Formula & Symmetry & Functional & Result \\
\hline
cubic boron monophosphide & - & PBEsol & unit-cell volume 92.41 Å³; number of formula units Z 4 \\
K₄In₄AsP₃ & P1 & HSE06 & unit-cell volume 357.1 Å³; number of formula units Z 1 \\
SiWO4 & Cmmm & r²SCAN+D3(BJ) & unit-cell volume 111.3 Å³; number of atoms in the cell 12 \\
Ge2SnTiO6 & R3m & PBE & unit-cell volume (hexagonal axes) 400.8 Å³; number of atoms in the cell 30 \\
Ag5Zn2Ga4 & C2/m & SevenNet-l3i5 (machine-learned potential) & unit-cell volume (Z = 2) 387.3 Å³ \\
LuO(NO3) & Pcca & r²SCAN+D4 & unit-cell volume 266.6 Å³; number of formula units Z 4 \\
Hf₂Ti₆N₈Te & I4/mmm & r2SCAN & unit-cell volume 392.4 Å³; number of atoms in the cell 34; volume per atom 11.54 Å³ \\
Nowotny–Juza lithium zinc arsenide & - & LDA & unit-cell volume (Z = 4) 195.7 Å³ \\
Cu₃WAsSe₃ & Pma2 & r2SCAN & unit-cell volume (16 atoms) 350.9 Å³ \\
EuBeSiO₄ & I-4 & r²SCAN+rVV10 & unit-cell volume (14 atoms) 172.2 Å³ \\
ordered In₀.₅Al₀.₅Sb & Pmn2₁ & SevenNet-l3i5 (machine-learned potential) & unit-cell volume (8 atoms) 264.8 Å³ \\
SrRu₂O₆ & P-31m & PBEsol & unit-cell volume (9 atoms) 120.8 Å³ \\